DFT results

With DFT (r2SCAN), we obtain for Ta2BC in Pmmn a calculated density of 14.25 g cm⁻³, an E_hull (compound itself excluded from the hull) of 3 meV per atom, a cohesive energy of 8.21 eV/atom and a DOS at the Fermi level of 0.20 per eV per atom.

Calculations on a-Hf26.1Zr7Si3.7O43N20.3 with r²SCAN+rVV10 (remark: a learned potential made the glass) yield a mass density (ρ) of 8.343 g cm⁻³, an E-modulus of 152.762 GPa, an avg. CN of cations of 5.853, an average distance between bonded atoms of 2.100 Å and a formation energy relative to the pure elements of -2.942 eV/atom.

With DFT (r2SCAN), we obtain for RuReO4 in Pnc2 a calculated density of 9.42 g cm⁻³, an E_hull (compound itself excluded from the hull) of 45 meV per atom, a cohesive energy of 5.63 eV/atom and a DOS at the Fermi level of 0.17 per eV per atom.

With DFT (r2SCAN), we obtain for amorphous Fe78Co12P10 (remark: a learned potential made the glass; some cells are partly ordered) a mass density (ρ) of 7.49 g cm⁻³.

Calculations on Sr2MgAlN3 in P212121 with DFT (r2SCAN) yield a calculated density of 4.32 g cm⁻³, an E_hull (compound itself excluded from the hull) of 204 meV per atom and a cohesive energy of 4.21 eV/atom.

Calculations on Ca2Sc2InO2 in I4/mmm with DFT (r2SCAN) yield a calculated density of 4.19 g cm⁻³, an E_hull (compound itself excluded from the hull) of 171 meV per atom, a cohesive energy of 4.80 eV/atom and a DOS at the Fermi level of 0.35 per eV per atom.

Calculations on amorphous arsenic-selenium-sulfur (13 at.% As, 56 at.% Se and 31 at.% S) with r²SCAN+rVV10 (remark: a learned potential made the glass) yield a mass density (ρ) of 3.62 g cm⁻³.

Calculations on NiRh2O4 in Imma with r²SCAN+U yield a calculated density of 7.09 g cm⁻³ and an E_hull (compound itself excluded from the hull) of 48 meV per atom.

Calculations on Ni3Ag5 in Cmmm with DFT (r2SCAN) yield a calculated density of 10.1 g cm⁻³.

Calculations on TaMo2S4 in C2/m with DFT (r2SCAN) yield a calculated density of 7.132 g cm⁻³, a mean nearest-neighbor separation of 2.423 Å, a unit-cell edge length a of 13.37 Å, a unit-cell parameter b of 3.156 Å, a lattice constant c of 6.022 Å and a β (conventional cell) of 113.4 degrees.

With DFT (PBEsol), we obtain for Mn3Cu in Pm-3m a calculated density of 8.975 g cm⁻³, a mean nearest-neighbor separation of 2.463 Å, a unit-cell edge length a of 3.483 Å and a mean distance d_avg of the 12 nearest atoms from the Cu site of 2.463 Å.

With r²SCAN+rVV10, we obtain for AgCu2AsO4 in P1 a calculated density of 6.33 g cm⁻³, an E_hull (compound itself excluded from the hull) of 45 meV per atom, a cohesive energy of 4.10 eV/atom and a DOS at the Fermi level of 0.07 per eV per atom.

Calculations on CrPaSi2O8 in I-4m2 with r²SCAN+U yield a calculated density of 5.71 g cm⁻³.

With r²SCAN+rVV10, we obtain for LaVS4 in P-1 a calculated density of 4.19 g cm⁻³, an E_hull (compound itself excluded from the hull) of 104 meV per atom, a cohesive energy of 5.10 eV/atom and a DOS at the Fermi level of 0.13 per eV per atom.

Calculations on Ga4GeSb2Se in I-42m with r²SCAN+rVV10 yield a calculated density of 5.38 g cm⁻³, an E_hull (compound itself excluded from the hull) of 26 meV per atom and a cohesive energy of 3.30 eV/atom.

With BEEF-vdW, we obtain for CaPd6Ag in P4/mmm a calculated density of 9.47 g cm⁻³ and a DOS at the Fermi level of 1.19 per eV per atom.

With r²SCAN+rVV10, we obtain for CsAlW2O8 in P-3m1 a calculated density of 5.13 g cm⁻³, an E_hull (compound itself excluded from the hull) of 54 meV per atom and a cohesive energy of 6.25 eV/atom.

Measurements on CuAlO2 (rhombohedral, R-3m) find a density of 5.104 g/cm³ (X-ray). With r²SCAN+U, we obtain for 2H delafossite CuAlO2 a calculated density of 5.12 g cm⁻³ and an E_hull (compound itself excluded from the hull) of -43 meV per atom.

Calculations on Sc3Mn8Al in P1 with DFT (r2SCAN) yield a calculated density of 5.04 g cm⁻³.

With DFT (r2SCAN), we obtain for CsHgScTe3 in Cmcm a calculated density of 5.84 g cm⁻³, an E_hull (compound itself excluded from the hull) of 11 meV per atom and a cohesive energy of 3.05 eV/atom.

Calculations on Ba2TaSnO6 in Fm-3m with DFT (r2SCAN) yield a calculated density of 7.436 g cm⁻³, a mean nearest-neighbor separation of 2.212 Å, a unit-cell edge length a of 8.428 Å and a mean distance d_avg of the 6 nearest atoms from the Ta site of 1.991 Å.

With DFT (r2SCAN), we obtain for Au2ScRuO6 in C2 a calculated density of 7.96 g cm⁻³, an E_hull (compound itself excluded from the hull) of 50 meV per atom, a cohesive energy of 4.76 eV/atom and a DOS at the Fermi level of 0.21 per eV per atom.

Calculations on Li4Ag2Te3 in P-3m1 with r²SCAN+D4 yield a calculated density of 4.98 g cm⁻³.

With DFT (PBEsol), we obtain for Hf2ZrTcO in P4/mmm a calculated density of 11.79 g cm⁻³, an E_hull (compound itself excluded from the hull) of -30 meV per atom and a DOS at the Fermi level of 0.48 per eV per atom.

With r²SCAN+U, we obtain for Ba2MnPdO6 in R-3m a calculated density of 6.61 g cm⁻³.

Calculations on Cd3Zn2TeSe4 in Imm2 with r²SCAN+rVV10 yield a calculated density of 5.64 g cm⁻³, an E_hull (compound itself excluded from the hull) of 29 meV per atom and a cohesive energy of 2.76 eV/atom.

Calculations on amorphous Ge37S63 with r²SCAN+rVV10 (remark: a learned potential made the glass) yield a mass density (ρ) of 2.968 g cm⁻³, an E-modulus of 22.2 GPa, a mean coordination number ⟨r⟩ of 2.71, an average distance between bonded atoms of 2.248 Å and a formation energy relative to the pure elements of -0.275 eV/atom.

Calculations on HfReB4 in Pbam with DFT (r2SCAN) yield a calculated density of 11.78 g cm⁻³, an E_hull (compound itself excluded from the hull) of 209 meV per atom, a cohesive energy of 6.97 eV/atom and a DOS at the Fermi level of 0.14 per eV per atom.

With DFT (r2SCAN), we obtain for CaPtSb in Pnma a calculated density of 8.84 g cm⁻³, an E_hull (compound itself excluded from the hull) of -78 meV per atom, a cohesive energy of 4.51 eV/atom and a DOS at the Fermi level of 0.42 per eV per atom.

In experiments on MgSiO3 (enstatite, Pbca), the density is 3.18 g/cm³. With DFT (r2SCAN), we obtain for MgSiO3 in C2/m a calculated density of 3.34 g cm⁻³, an E_hull (compound itself excluded from the hull) of 42 meV per atom and a cohesive energy of 6.01 eV/atom.

Calculations on TlOsO3 in P63/mmc with DFT (r2SCAN) yield a calculated density of 10.52 g cm⁻³, an E_hull (compound itself excluded from the hull) of 82 meV per atom and a cohesive energy of 4.73 eV/atom.

With DFT (r2SCAN), we obtain for HfMo2O6 in P21/c a calculated density of 7.56 g cm⁻³, an E_hull (compound itself excluded from the hull) of 17 meV per atom, a cohesive energy of 6.51 eV/atom and a DOS at the Fermi level of 0.11 per eV per atom.